Simulation summary

Q: What does HSEsol give for monoclinic potassium aluminum selenide (KAlSe2) in C2/c?
A: The net magnetic moment is 0.00 μB/atom.

Task: estimate the PET-OMat-S (machine-learned potential) result for tetragonal TaMo intermetallic in P4/nmm.
Answer: volume 16.9 Å³/atom

Q: What does r2SCAN+D4 give for monoclinic NbNTeO7 in C2?
A: The formation energy is -1.31 eV/atom.

Q: What does r2SCAN, for the best-conducting or the mean polarisation give for orthorhombic SrMgAu intermetallic in Pnma?
A: The energy of the lowest plasmon for the best-conducting or the mean polarisation is 4.26 eV.

Q: What does MACE-MPA-0 (machine-learned potential) give for NiAs-type ScTe in P63/mmc (-1.2% uniaxial strain along [0001]) (remark: without LO-TO splitting)?
A: The highest zone-center phonon frequency is 184 cm-1.

Q: What does GGA-PBE give for tetragonal yttrium vanadium nitride (Y3V2N6) in I4/mmm?
A: The shear modulus is 92 GPa and the Young's modulus is 235 GPa.

Task: estimate the PET-OMAD-S (machine-learned potential) result for cubic Li4I3Cl in Pm-3m.
Answer: bulk modulus 25 GPa

Q: What does LDA give for tetragonal calcium molybdenum oxide (CaMoO4) in I41/a (on the lattice of SrMoO4)?
A: The mean electron effective mass is 2.19 m_e.

Q: What does r2SCAN+rVV10 give for orthorhombic cesium cerium copper sulfide (CsCeCuS3) in Cmcm?
A: The density is 4.55 g/cm³, the energy above competing phases is -89 meV/atom and the cohesive energy is 4.71 eV/atom.

Q: What does r²SCAN give for orthorhombic sodium lithium palladium sulfide (NaLiPdS2) in Imm2?
A: The formation energy is -0.93 eV/atom.

Q: What does GGA-PBE give for tetragonal Ca2NiB2N2 in P-4m2?
A: The formation energy is -0.73 eV/atom.

Q: What does r²SCAN give for cubic Sc2TcAu intermetallic in Fm-3m?
A: The volume is 17.7 Å³/atom.